{"compound": "2H-SiC", "space_group": "P63mc", "system": "-0.75% biaxial strain in the (11-20) plane", "method": "r2SCAN meta-GGA", "strain normal to the (11-20) plane [%]": 0.227}